Simulation summary

When AlGaIn2S6 (R3, rhombohedral) is calculated with DFT (PBEsol), the volume of the unit cell (hexagonal axes) is 589.6 Å³ and the number of atoms in the cell is 30. We ran Stillinger-Weber (force field) on ordered Cd0.5Zn0.5Se (R3m, rhombohedral) and found that its volume of the unit cell (hexagonal axes, 12 atoms) is 301.0 Å³. We ran r2SCAN meta-GGA on WCaB4 (P6/mmm, hexagonal) and found that its volume of the unit cell is 59.88 Å³ and its number of formula units Z is 1. We ran r2SCAN meta-GGA on TiV2Cr2 (Cmcm) and found that its volume of the unit cell is 275.4 Å³ and its number of atoms in the cell is 20. When NbO2 (P63/mmc, hexagonal) is calculated with rVV10, the volume of the unit cell (12 atoms) is 151.6 Å³ and the volume per atom is 12.63 Å³. We ran HSE06+D3 on DyNiSb (F-43m) and found that its volume of the unit cell (12 atoms) is 237.4 Å³. When DyAgSi (P-62m) is calculated with DFT (PBEsol), the volume of the unit cell (9 atoms) is 174.3 Å³ and the volume per atom is 19.37 Å³. When AuZr4AsO2 (P-6m2, hexagonal) is calculated with MACE-MPA-0 (machine-learned potential), the volume of the unit cell is 134.4 Å³, the number of formula units Z is 1 and the volume per atom is 16.80 Å³. When Th3N4 (R-3m) is calculated with MACE-MPA-0 (a learned potential that was trained on PBE), at its own relaxed structure and not DFT's, the volume of the unit cell (hexagonal axes) is 358.7 Å³, the number of formula units Z is 3 and the volume per atom is 17.08 Å³. We ran rigid-ion Morse (force field) on TiZrGe2O8 (C222, orthorhombic) and found that its volume of the unit cell is 276.8 Å³ and its number of formula units Z is 2. We ran rev-vdW-DF2 on Hf2NbS3Te3 (P3m1) and found that its volume of the unit cell (Z = 1) is 220.3 Å³ and its volume per atom is 24.47 Å³. When Fe2Co2Sr4O11 (Fmmm, orthorhombic) is calculated with r²SCAN+U, the volume of the unit cell is 928.7 Å³ and the number of formula units Z is 4. When SnGe3Si2N8 (Pm) is calculated with PBE+D3(BJ), the volume of the unit cell is 172.9 Å³, the number of formula units Z is 1 and the volume per atom is 12.35 Å³. We ran DFT (PBEsol) on PtBaTe (I41md, tetragonal) and found that its volume of the unit cell is 337.4 Å³ and its number of formula units Z is 4. When K4Fe4O7Cl2 (P-3) is calculated with DFT (PBE), the volume of the unit cell is 352.6 Å³ and the number of atoms in the cell is 17. We ran rVV10 on MoReS2Te2 (Cm) and found that its volume of the unit cell (Z = 4) is 538.1 Å³. We ran r2SCAN meta-GGA on AuRhHf2 (P4/nmm, tetragonal) and found that its volume of the unit cell (Z = 2) is 146.2 Å³ and its volume per atom is 18.27 Å³. When ZrTi2CuIn2 (I4/mmm) is calculated with HISS, the volume of the unit cell (Z = 4) is 442.1 Å³. When Mo (Im-3m) is calculated with DFT (PBEsol), the volume of the unit cell (2 atoms) is 30.63 Å³ and the volume per atom is 15.32 Å³. When GaAuTe2 (I-42d, tetragonal) is calculated with optB88-vdW, the volume of the unit cell (16 atoms) is 507.9 Å³ and the volume per atom is 31.74 Å³. We ran DFT (PBEsol) on Au2AgCsSe2 (C2/m, monoclinic) and found that its volume of the unit cell (12 atoms) is 367.2 Å³ and its volume per atom is 30.60 Å³. We ran r2SCAN meta-GGA on W4Fe6V6ZrHf7 (R3m, rhombohedral) and found that its volume of the unit cell (hexagonal axes) is 1156 Å³, its number of atoms in the cell is 72 and its volume per atom is 16.06 Å³. We ran r²SCAN+rVV10 on RuAgF6 (R-3, rhombohedral) and found that its volume of the unit cell (hexagonal axes, Z = 3) is 332.6 Å³. We ran PET-OMat-S+D3(BJ) (machine-learned potential) on ordered HgSe0.8Te0.2 (I-4m2, tetragonal) and found that its volume of the unit cell is 612.5 Å³ and its number of atoms in the cell is 20.